First-principles data

With HSE, we obtain for Ca3Al2As4 in C2/c a hole Fermi surface complexity factor (HSE06) of 1.2, a mh* in the lightest direction (HSE06) of 0.16 m_e, a HSE06-calculated hole mass mh along the highest-mass direction of 0.72 m_e, a HSE06 minimum direct VB1–VB2 splitting near the VBM of 0.40 eV, an assured Nv*K* for holes (HSE06) of 1.2 and an assured valence-band density of states effective mass at the HSE06 level of 0.37 m_e.